First-principles data

Vashishta (force field) run on ZB InP finished: conventional cell volume = 202.1 Å³, number of formula units Z = 4
r2SCAN+rVV10 run on PdSiSe3 in C2/m, #12 finished: unit cell volume (Z = 4) = 477.6 Å³
r²SCAN run on Li2RhIr in P-3m1, #164 finished: unit cell volume (4 atoms) = 52.72 Å³
r²SCAN run on HfTaCu in P4/nmm, #129 finished: unit-cell volume = 104.5 Å³, number of atoms in the cell = 6, volume per atom = 17.41 Å³
MACE-MPA-0 (machine-learned potential) run on Ba2CuFeO3S in P4/nmm finished: unit cell volume = 270.7 Å³, number of atoms in the cell = 16, volume per atom = 16.92 Å³
PBEsol+U run on TiO2 in Fd-3m finished: cell volume V (Z = 8) = 613.2 Å³
PBE+D3 run on K3SmAs2S8 in C2/c, #15 finished: volume of the unit cell (56 atoms) = 1500 Å³
MEAM (force field) run on Nb8Fe in Fmmm, #69 finished: unit cell volume (Z = 4) = 618.5 Å³, volume per atom = 17.18 Å³
r2SCAN+U run on PbNiSi2O6 in C2/c, #15 finished: unit cell volume (40 atoms) = 469.2 Å³
r2SCAN+rVV10 run on Ba2ThSb2O in Immm, #71 finished: unit cell volume (Z = 2) = 402.6 Å³
r²SCAN run on Mo2N in P63/mmc finished: unit cell volume = 143.8 Å³, number of formula units Z = 4
GGA-PBEsol run on MgRh3B in Pm-3m, #221 finished: unit cell volume (5 atoms) = 66.67 Å³, volume per atom = 13.33 Å³
r2SCAN+D3(BJ)-ATM run on BeZn3S2Se2 in R3m, #160 finished: unit cell volume (hexagonal axes, Z = 3) = 468.6 Å³
r²SCAN run on Nb2TaMo in Fm-3m, #225 finished: volume of the conventional unit cell (16 atoms) = 276.6 Å³
r²SCAN run on Ir2AgP2Cl in P4/nmm finished: cell volume V = 239.4 Å³, number of formula units Z = 2
r²SCAN run on BiSbTe3 in C2/m, #12 finished: unit cell volume = 704.2 Å³, number of formula units Z = 4, volume per atom = 35.21 Å³
r²SCAN run on LiLuFeH6 in F-43m, #216 finished: conventional cell volume = 274.0 Å³, number of atoms in the cell = 36
rMS-RPBEl run on TaAg2In in F-43m, #216 finished: unit-cell volume = 293.8 Å³, number of atoms in the cell = 16
SevenNet-l3i5 (machine-learned potential) run on Y2Ni2Cu3 in C2/m, #12 finished: cell volume V (14 atoms) = 229.3 Å³, volume per atom = 16.38 Å³
HSEsol run on CaGa2As2 in R-3m, #166 finished: unit cell volume (hexagonal axes) = 336.4 Å³, number of atoms in the cell = 15, volume per atom = 22.43 Å³
GGA-PBE run on Pb2AlTaO6 in P4/mmm, #123 finished: unit cell volume = 125.5 Å³, number of formula units Z = 1
r²SCAN run on ScPtB4 in Pbam, #55 finished: unit cell volume = 237.4 Å³, number of formula units Z = 4
r²SCAN run on TiWCu6 in Pmm2, #25 finished: unit cell volume = 100.8 Å³, number of formula units Z = 1
GGA-PBEsol run on Ca2LaTaO6 in R-3, #148 finished: cell volume (hexagonal axes, Z = 3) = 427.3 Å³, volume per atom = 14.24 Å³
HSE run on Rb2In2PbSn in P4mm, #99 finished: unit cell volume (Z = 1) = 222.0 Å³
r²SCAN run on C14 Laves phase KAu2 finished: cell volume V = 273.6 Å³, number of formula units Z = 4
MS2 run on Nb2TiPdSi4 in Pm, #6 finished: cell volume = 120.2 Å³, number of atoms in the cell = 8, volume per atom = 15.02 Å³
r²SCAN run on Ba7H12I2 in P-6, #174 finished: unit cell volume = 447.1 Å³, number of atoms in the cell = 21
PET-OMat-S (machine-learned potential) run on wurtzite ZnSe in P63mc, #186 finished: unit-cell volume (Z = 2) = 94.59 Å³
PBE+D3(BJ) run on Sn2Ge2S7Se in P3m1 finished: unit-cell volume = 254.5 Å³, number of formula units Z = 1
r²SCAN run on U2ReIr3 in P63/mmc finished: volume of the unit cell = 215.4 Å³, number of atoms in the cell = 12
r²SCAN run on NaCdGe in Imm2, #44 finished: volume of the conventional unit cell (Z = 4) = 268.9 Å³